Computed values

At the PBEsol level, monoclinic In2Ga2AlAs2P3 (Cm) shows a conventional cell volume of 462.6 Å³ and a number of formula units Z of 2.

According to SevenNet-0 (machine-learned potential), trigonal silver aluminium selenide (P3m1) has a volume of the conventional unit cell (4 atoms) of 87.80 Å³ and a volume per atom of 21.95 Å³.

According to PET-OMat-S (machine-learned potential), monoclinic CsY5S8 (C2/m) has a cell volume V (Z = 2) of 777.8 Å³.

At the r²SCAN+rVV10 level, triclinic Tl4TiS4 (P-1) shows a cell volume V of 1124 Å³ and a number of formula units Z of 5.

At the HISS level, trigonal Sr3SSe2 (P-3m1) shows a unit-cell volume of 177.0 Å³ and a number of formula units Z of 1.

According to PET-OMat-S (machine-learned potential), FeCo3Pt (P21/m) has a cell volume V (Z = 2) of 121.5 Å³.

At the PET-OMAD-S (machine-learned potential) level, hexagonal HfTiSn (P63/mmc) shows a cell volume V of 117.5 Å³ and a number of atoms in the cell of 6.

At the PBEsol level, monoclinic CoAu5In2 (Pm) shows a cell volume V of 136.5 Å³ and a number of atoms in the cell of 8.

According to r2SCAN, tetragonal PTO (remark: doubtful: it relaxed to a cell whose proportions differ from the given one's by over 8%) has a volume of the conventional unit cell of 65.22 Å³ and a number of atoms in the cell of 5.

At the r2SCAN level, rhombohedral Lu3NS3 (R3c) shows a conventional cell volume (hexagonal axes) of 804.3 Å³ and a number of atoms in the cell of 42.

At the PET-OMat-S (machine-learned potential) level, monoclinic Fe3CoPt4 (C2/m) shows a volume of the conventional unit cell (Z = 2) of 221.9 Å³.

At the r2SCAN level, hexagonal TiNb3S6 (P6322) shows a unit cell volume of 364.4 Å³, a number of atoms in the cell of 20 and a volume per atom of 18.22 Å³.

At the HSE06 level, tetragonal NaHgPS4 (I-4) shows a unit-cell volume of 378.5 Å³ and a number of atoms in the cell of 14.

According to r2SCAN, tetragonal MgHf2ZnAl8 (I-4m2) has a volume of the unit cell of 404.4 Å³ and a number of atoms in the cell of 24.

According to MACE-MPA-0 (machine-learned potential), L12 yttrium trialuminide (Pm-3m) has a conventional cell volume (4 atoms) of 77.66 Å³ and a volume per atom of 19.41 Å³.

According to PW91, wurtzite aluminum phosphide (P63mc) has a cell volume of 83.48 Å³, a number of atoms in the cell of 4 and a volume per atom of 20.87 Å³.

At the r2SCAN level, hexagonal YbCu2 (P63/mmc) shows a volume of the unit cell (Z = 4) of 195.0 Å³.

According to r2SCAN, monoclinic CaY6ThC10 (P2/m) has a cell volume V (Z = 2) of 591.5 Å³.

According to r²SCAN+rVV10, L12 MnPd3 has a volume of the conventional unit cell of 58.81 Å³ and a number of atoms in the cell of 4.

At the r²SCAN+D3(BJ) level, 1T-titanium diselenide shows a unit cell volume of 65.36 Å³, a number of formula units Z of 1 and a volume per atom of 21.79 Å³.

At the r2SCAN level, tetragonal Ag2GaAlS4 (I-4) shows a unit-cell volume (16 atoms) of 341.9 Å³.

At the HSEsol level, trigonal Ni31Si12 (P321) shows a volume of the unit cell (43 atoms) of 444.6 Å³.

According to LDA, triclinic KScIn2I5Cl (P1) has a unit-cell volume (Z = 1) of 374.8 Å³.

According to r²SCAN+rVV10, monoclinic ZrAu2AsP (P21/m) has a conventional cell volume of 1421 Å³ and a number of formula units Z of 16.